Calculated properties

Ca3Ni3Zn (Cmcm, no. 63) by DFT-r2SCAN → bare Drude plasma energy 3.23 eV, minimum Drude plasma frequency over polarization directions 2.96 eV, ħω of the lowest plasmon 6.13 eV, plasmonic figure of merit −ε′/ε″ at 633 nm 0.25, solar energy absorption of an opaque layer 41 %, visible transmittance T_vis at a film thickness of 10 nm 32 %
Cs2GeO2 (P-1, no. 2) by r2SCAN+rVV10 → theoretical E_g^dir 1.98 eV
IrCo4 (I4/m, no. 87) by SevenNet-l3i5 (machine-learned potential) → ΔE_f 0.02 eV/atom
BaLaCuTe2Se (Cmcm, no. 63), electrons by HSE06 with spin–orbit coupling → 600 K Seebeck coefficient when doped to 1e+18 carriers per cubic centimeter -492 μV K⁻¹, 600 K Seebeck coefficient when doped to 1e+19 carriers per cubic centimeter -296 μV K⁻¹, 600 K Seebeck coefficient when doped to 1e+20 carriers per cubic centimeter -123 μV K⁻¹